First-principles data

BaCu2SiSe2Te2 (C2)
functional: r2SCAN
volume of the unit cell: 441.8 Å³
number of atoms in the cell: 16
volume per atom: 27.61 Å³